Calculated properties

LiMo2O4 (Imm2) | HSE06 hybrid DFT | volume of the unit cell (Z = 4): 290.6 Å³
MgIrZn2 (I4/mmm) | HSE06 hybrid DFT | volume of the unit cell (8 atoms): 116.0 Å³